Calculated properties

Crystal  Theory  Remark  Result
BaTe₃ (100)/Sr₃P₂O₈ (0001)  r2SCAN+rVV10 with HSE06 band edges  -  hole barrier from BaTe₃ into Sr₃P₂O₈ 0.27 eV; electron barrier from Sr₃P₂O₈ into BaTe₃ -5.88 eV
NdSe₂ (100)/cubic CdSe (110)  r2SCAN+rVV10 with HSE06 band edges  4f levels left out  hole barrier from NdSe₂ into CdSe 0.65 eV; electron barrier from CdSe into NdSe₂ -0.29 eV
InP (110)/B₆As (101̄1)  r2SCAN+rVV10 with HSE06 band edges  -  hole barrier from InP into B₆As 0.646 eV; electron barrier from B₆As into InP -1.36 eV
cubic ZnS (110)/SnO₂ (100)  r2SCAN+rVV10 with HSE06 band edges  -  hole barrier from ZnS into SnO₂ 2.15 eV; electron barrier from SnO₂ into ZnS 2.70 eV
GeSe (001)/Y₃TaO₇ (100)  r2SCAN+rVV10 with HSE06 band edges  -  hole barrier from GeSe into Y₃TaO₇ 3.49 eV; electron barrier from Y₃TaO₇ into GeSe -0.25 eV
ZrCoBi (110)/GeSe (001)  r2SCAN+rVV10 with HSE06 band edges  -  hole barrier from ZrCoBi into GeSe -0.465 eV; electron barrier from GeSe into ZrCoBi -0.501 eV
R-3m Bi2Se3(0001) on P4/nmm SrHBr(001)  r2SCAN+rVV10 with HSE06 band edges  -  hole barrier from Bi₂Se₃ into SrHBr 1.05 eV
LaYO₃ (110)/InVO₄ (011)  r2SCAN+rVV10 with HSE06 band edges  -  hole barrier from LaYO₃ into InVO₄ 1.46 eV; electron barrier from InVO₄ into LaYO₃ 3.17 eV
InAs (110)/CuInTe₂ (110)  HSE06 hybrid DFT  -  hole barrier from InAs into CuInTe₂ -0.31 eV
Cu₂O (110)/Ba₃In₂O₆ (001)  r2SCAN+rVV10 with HSE06 band edges  -  hole barrier from Cu₂O into Ba₃In₂O₆ 1.27 eV; electron barrier from Ba₃In₂O₆ into Cu₂O 1.11 eV
ZnAl₂O₄ (110)/SnO₂ (100)  r2SCAN+rVV10 with HSE06 band edges  -  hole barrier from ZnAl₂O₄ into SnO₂ 0.740 eV; electron barrier from SnO₂ into ZnAl₂O₄ 3.93 eV
KMgF₃ (110)/rhombohedral BaTiO₃ (112̄0)  r2SCAN+rVV10 with HSE06 band edges  -  hole barrier from KMgF₃ into BaTiO₃ -3.11 eV; electron barrier from BaTiO₃ into KMgF₃ 3.02 eV
monoclinic HfO₂ (101̄)/SrZn₂P₂ (101̄1)  r2SCAN+rVV10 with HSE06 band edges  -  hole barrier from HfO₂ into SrZn₂P₂ -3.30 eV; electron barrier from SrZn₂P₂ into HfO₂ 0.921 eV
InGaSb₂ (100) [zincblende (110)]/HgCdTe₂ (100) [zincblende (110)], fit 3  HSE06 hybrid DFT  not checked against measurements  hole barrier from InGaSb₂ into HgCdTe₂ 0.56 eV; electron barrier from HgCdTe₂ into InGaSb₂ 0.21 eV
InGaZnO₄ (112̄0)/Ca₂AsI (0001)  r2SCAN+rVV10 with HSE06 band edges  -  hole barrier from InGaZnO₄ into Ca₂AsI -1.23 eV; electron barrier from Ca₂AsI into InGaZnO₄ -0.34 eV
KCl (100)/SnF₃ (100)  r2SCAN+rVV10 with HSE06 band edges  -  hole barrier from KCl into SnF₃ -0.0333 eV; electron barrier from SnF₃ into KCl 2.59 eV
LiRhO₂ (101̄4)/PbS (100)  r2SCAN+rVV10 with HSE06 band edges  -  hole barrier from LiRhO₂ into PbS -0.521 eV; electron barrier from PbS into LiRhO₂ 2.42 eV
P42/mnm GeO2(110) on P63mc InN(11-20)  r2SCAN+rVV10 with HSE06 band edges  -  hole barrier from GeO₂ into InN -1.93 eV; electron barrier from InN into GeO₂ 1.14 eV
ZnPtF₆ (011̄2)/monoclinic BiVO₄ (010)  r2SCAN+rVV10 with HSE06 band edges  -  hole barrier from ZnPtF₆ into BiVO₄ -0.734 eV; electron barrier from BiVO₄ into ZnPtF₆ 0.395 eV
LiH (100)/tetragonal BaTiO₃ (100)  r2SCAN+rVV10 with HSE06 band edges  -  hole barrier from LiH into BaTiO₃ 1.82 eV; electron barrier from BaTiO₃ into LiH 2.50 eV
NaI (110)/MoO₃ (100)  r2SCAN+rVV10 with HSE06 band edges  -  hole barrier from NaI into MoO₃ 2.80 eV; electron barrier from MoO₃ into NaI 4.07 eV
SrSnO₃ (010)/Ba₂ZrO₄ (001)  r2SCAN+rVV10 with HSE06 band edges  -  hole barrier from SrSnO₃ into Ba₂ZrO₄ -0.348 eV; electron barrier from Ba₂ZrO₄ into SrSnO₃ -1.38 eV
BaNiF₆ (101̄0)/monoclinic HfZrO₄ (001) [ferroelectric hafnia (100)]  r2SCAN+rVV10 with HSE06 band edges  -  hole barrier from BaNiF₆ into HfZrO₄ -2.43 eV; electron barrier from HfZrO₄ into BaNiF₆ -4.17 eV
GeAsSe (001)/SrCO₃ (101)  r2SCAN+rVV10 with HSE06 band edges  -  hole barrier from GeAsSe into SrCO₃ 0.91 eV; electron barrier from SrCO₃ into GeAsSe -3.21 eV
RuSb₂ (010)/tetragonal GeO₂ (110)  r2SCAN+rVV10 with HSE06 band edges  -  hole barrier from RuSb₂ into GeO₂ 3.31 eV; electron barrier from GeO₂ into RuSb₂ 0.08 eV
C2/c LaNbO4(22-1) on Fmmm Rb2P3(111)  r2SCAN+rVV10 with HSE06 band edges  -  hole barrier from LaNbO₄ into Rb₂P₃ -3.70 eV; electron barrier from Rb₂P₃ into LaNbO₄ 0.200 eV
BiOF (001)/BaSnF₆ (101̄0)  r2SCAN+rVV10 with HSE06 band edges  -  hole barrier from BiOF into BaSnF₆ 3.37 eV
Si₃Ge (112) [diamond structure (110)]/HfSiO₄ (101)  r2SCAN+rVV10 with HSE06 band edges  -  hole barrier from Si₃Ge into HfSiO₄ 3.14 eV; electron barrier from HfSiO₄ into Si₃Ge -3.32 eV
Ba₃TiS₅ (001)/InP (100)  r2SCAN+rVV10 with HSE06 band edges  -  hole barrier from Ba₃TiS₅ into InP 0.461 eV; electron barrier from InP into Ba₃TiS₅ 1.28 eV
AgGaSe₂ (101)/ZnSe (110)  r2SCAN+rVV10 with HSE06 band edges  -  hole barrier from AgGaSe₂ into ZnSe 0.0756 eV; electron barrier from ZnSe into AgGaSe₂ -0.877 eV
SrMg₂Sb₂ (101̄1)/Te₂SO₇ (010)  r2SCAN+rVV10 with HSE06 band edges  -  hole barrier from SrMg₂Sb₂ into Te₂SO₇ 4.52 eV; electron barrier from Te₂SO₇ into SrMg₂Sb₂ 0.987 eV
HgCdTe₂ (112) [zincblende (110)]/CeO₂ (110), fit 2  r2SCAN+rVV10 with HSE06 band edges  -  hole barrier from HgCdTe₂ into CeO₂ 2.52 eV; electron barrier from CeO₂ into HgCdTe₂ -0.522 eV